Compound & Space group & System & Method & Remark & Surface energy γ [J/m^2] \\
\hline
Li3Ti3Ta5Ir8Si8 & R3m & (01-18)-oriented surface & DFT-r2SCAN & may be polar & 2.1 \\
AgCd2BS4 & I-42m & (102) surface & DFT-r2SCAN & - & 0.4 \\
HfPdGa2 & Pnma & (1 0 0)-oriented surface, 9.8 Å thick & HSE12s+SOC & doubtful: it includes the strain energy of another functional's geometry & 1.9 \\
Mg17Zn9RuO27 & R3m & (02-21)-oriented surface & DFT-r2SCAN & may be polar & 2.1 \\
perovskite CaRhO3 & Pnma & (101) surface & DFT-r2SCAN & - & 1.4 \\
NaBi & P4/mmm & (211) surface & r²SCAN+rVV10 & - & 0.4 \\
RbLiCd3S4 & Cm & (0 0 1)-oriented surface & DFT-r2SCAN & - & 0.3 \\
Ti9Pt7N2 & Pm-3m & (2 1 1)-oriented surface & DFT-r2SCAN & - & 2.2 \\